First-principles data

monoclinic BaPt3Ge2 [C2/m, #12] was studied in r²SCAN, where its ΔE_hull equals 72 meV atom⁻¹, its E_coh equals 5.17 eV per atom, its DOS(EF) equals 0.44 per eV per atom, its unrenormalized Sommerfeld coefficient γ0 equals 6.24 mJ/(mol K²), its calculated density equals 11.86 g/cm³ and its formation energy with SOC equals -0.668 eV per atom.

Within r2SCAN+rVV10, monoclinic Ba2ZnGaN [P21/m, #11] is found to have a ΔE_hull of 96 meV atom⁻¹, an E_coh of 3.28 eV per atom, a DOS(EF) of 0.42 per eV per atom, an unrenormalized Sommerfeld coefficient γ0 of 4.95 mJ/(mol K²) and a calculated density of 5.21 g/cm³.

Within PBEsol+DMFT, cubic Fe3Al [Pm-3n, #223] is found to have a Sommerfeld coefficient of 86.12 mJ/(mol K²).

Within r2SCAN+rVV10, cubic AgBi2S4 [Fd-3m, #227] is found to have a ΔE_hull of 101 meV atom⁻¹, an E_coh of 3.19 eV per atom, a DOS(EF) of 0.49 per eV per atom, an unrenormalized Sommerfeld coefficient γ0 of 8.05 mJ/(mol K²), a calculated density of 6.09 g/cm³ and a formation energy with SOC of -0.162 eV per atom.